{"formula": "Rb2HgF6", "sg": "Fm-3m", "xc": "r2SCAN meta-GGA", "abs(m_spin) on Hg (SOC) [μB]": 0.57, "abs(m_spin) on F (SOC) [μB]": 0.23}
{"formula": "NiRh4Pt7", "sg": "#164", "xc": "r2SCAN meta-GGA", "abs(m_spin) on Ni (SOC) [μB]": 1.06, "net spin moment with SOC [μB per formula unit]": 3.69}
{"formula": "FrOsCl6", "sg": "C2/c", "xc": "r²SCAN+rVV10", "abs(m_spin) on Os (SOC) [μB]": 1.56}
{"formula": "SrPuIrO6", "sg": "#163", "xc": "r2SCAN meta-GGA", "abs(m_spin) on Pu (SOC) [μB]": 2.56, "abs(m_spin) on Ir (SOC) [μB]": 0.69}
{"formula": "Ta2MoB6", "sg": "#191", "xc": "r2SCAN meta-GGA", "abs(m_spin) on Mo (SOC) [μB]": 0.32}
{"formula": "CsPu3O9", "sg": "#2", "xc": "r²SCAN+U", "abs(m_spin) on O (SOC) [μB]": 0.11, "net spin moment with SOC [μB per formula unit]": 6.63}
{"formula": "CaMn2PuO6", "sg": "R3", "xc": "r²SCAN+U", "abs(m_spin) on Mn (SOC) [μB]": 3.37, "abs(m_spin) on Pu (SOC) [μB]": 3.69, "net spin moment with SOC [μB per formula unit]": 11.83}
{"formula": "KAuUTe3", "sg": "Cmcm", "xc": "r²SCAN+rVV10", "abs(m_spin) on U (SOC) [μB]": 2.06}
{"formula": "CoRh2Ir2", "sg": "#71", "xc": "r2SCAN meta-GGA", "abs(m_spin) on Co (SOC) [μB]": 1.90, "abs(m_spin) on Ir (SOC) [μB]": 0.16}
{"formula": "Nb3W(PO4)6", "sg": "#146", "xc": "r²SCAN+U", "abs(m_spin) on W (SOC) [μB]": 1.46, "net spin moment with SOC [μB per formula unit]": 2.96}
{"formula": "Cu2FeSbO6", "sg": "#73", "xc": "r²SCAN+U", "abs(m_spin) on Cu (SOC) [μB]": 0.71, "abs(m_spin) on Fe (SOC) [μB]": 3.95}
{"formula": "Ba2PuTaO6", "sg": "#12", "xc": "r²SCAN+U", "abs(m_spin) on Pu (SOC) [μB]": 4.18}
{"formula": "ScAm3O6", "sg": "#148", "xc": "r2SCAN meta-GGA", "abs(m_spin) on Am (SOC) [μB]": 5.20, "net spin moment with SOC [μB per formula unit]": 17.49}
{"formula": "CoIr", "sg": "#141", "xc": "r2SCAN meta-GGA", "abs(m_spin) on Co (SOC) [μB]": 1.84, "net spin moment with SOC [μB per formula unit]": 1.85}
{"formula": "Cs2PdPu3O12", "sg": "#148", "xc": "r²SCAN+U", "abs(m_spin) on Pu (SOC) [μB]": 1.82, "net spin moment with SOC [μB per formula unit]": 5.70}
{"formula": "Fr2USe3", "sg": "#63", "xc": "r²SCAN+rVV10", "abs(m_spin) on U (SOC) [μB]": 1.78}
{"formula": "RbGd2Ag3Te5", "sg": "#63", "xc": "r²SCAN+rVV10", "abs(m_spin) on Gd (SOC) [μB]": 7.00}
{"formula": "Li4CuTaO6", "sg": "#5", "xc": "r2SCAN meta-GGA", "abs(m_spin) on Cu (SOC) [μB]": 0.99, "abs(m_spin) on O (SOC) [μB]": 0.16}
{"formula": "CuNiAuO4", "sg": "#74", "xc": "r²SCAN+U", "abs(m_spin) on Ni (SOC) [μB]": 1.66, "net spin moment with SOC [μB per formula unit]": 1.96}
{"formula": "Ra2PuSnO6", "sg": "#225", "xc": "r²SCAN+U", "abs(m_spin) on Pu (SOC) [μB]": 3.37, "net spin moment with SOC [μB per formula unit]": 3.84}
{"formula": "CsPuTe2", "sg": "#166", "xc": "r²SCAN+rVV10", "abs(m_spin) on Pu (SOC) [μB]": 4.79, "net spin moment with SOC [μB per formula unit]": 4.86}
{"formula": "TiTa6Sn", "sg": "#38", "xc": "r2SCAN meta-GGA", "abs(m_spin) on Ti (SOC) [μB]": 0.14, "net spin moment with SOC [μB per formula unit]": 0.36}
{"formula": "Hf4VZn3", "sg": "#123", "xc": "r2SCAN meta-GGA", "abs(m_spin) on V (SOC) [μB]": 2.20}
{"formula": "ZrTaMn2Ir2Al2", "sg": "P-4m2", "xc": "r2SCAN meta-GGA", "abs(m_spin) on Mn (SOC) [μB]": 3.54}